Task: estimate the DFT-r2SCAN result for FeNi2 (space group Cmcm).
Answer: Fe local moment 2.90 Bohr magnetons

Task: estimate the DFT-r2SCAN result for trigonal BaNpVO$_6$ (space group P312).
Answer: Np local moment 1.20 Bohr magnetons, V local moment 0.69 Bohr magnetons and O local moment -0.06 Bohr magnetons

Task: estimate the r2SCAN+rVV10 result for trigonal RbLiPaBr$_6$ (space group P$\bar{3}$1c).
Answer: Pa local moment 0.97 Bohr magnetons

Task: estimate the r2SCAN+U result for triclinic CsTi(SO$_4$)$_2$ (space group P$\bar{1}$).
Answer: Ti local moment 0.73 Bohr magnetons

Q: What does DFT-r2SCAN give for LaCo5 (space group Imma)?
A: The La local moment is -0.25 Bohr magnetons.

Q: What does DFT-r2SCAN give for AuHfF6 (space group I4/mmm)?
A: The Au local moment is 0.61 Bohr magnetons.

Task: estimate the DFT-r2SCAN result for orthorhombic Mn$_3$CoRh$_2$As$_3$ (space group Amm2).
Answer: Co local moment -0.96 Bohr magnetons and Rh local moment -0.06 Bohr magnetons

Q: What does r2SCAN+U+rVV10 give for NiH2P2O6·6H2O (space group P21/c)?
A: The Ni local moment is 1.74 Bohr magnetons.

Q: What does DFT-r2SCAN give for monoclinic Bi$_2$NiCoO$_6$ (space group P2$_1$/c)?
A: The Ni local moment is 1.52 Bohr magnetons and the Co local moment is -0.13 Bohr magnetons.

Task: estimate the DFT-r2SCAN result for rhombohedral Na$_6$ZnF$_{12}$ (space group R$\bar{3}$).
Answer: Zn local moment 0.27 Bohr magnetons

Task: estimate the DFT-r2SCAN result for tetragonal Co$_2$NiPdN (space group P4/mmm).
Answer: Co local moment 1.80 Bohr magnetons, Ni local moment 0.61 Bohr magnetons, Pd local moment 0.23 Bohr magnetons and N local moment 0.13 Bohr magnetons

Task: estimate the DFT-r2SCAN result for Fe2Pt8In (space group C2/m).
Answer: Fe local moment 3.46 Bohr magnetons